Simulation summary

r2SCAN+rVV10 gives Cr2TiSe6 (space group C2/m) (remark: metallic, and in good metals electrons carry most of the heat) a bulk/shear modulus ratio of 2.77, a longitudinal sound velocity of 3.30 km/s, a sound velocity v$_{T}$ (shear mode) of 1.63 km/s, a mean acoustic wave velocity of 1.83 km/s, a Debye characteristic temperature of 196 K and a minimal lattice thermal conductivity (k$_{min}$) of 0.47 W/m·K.
DFT (LDA) predicts that Sc3Zr5N8 (space group R-3m) has a total magnetic moment per atom of 0.00 μB per atom.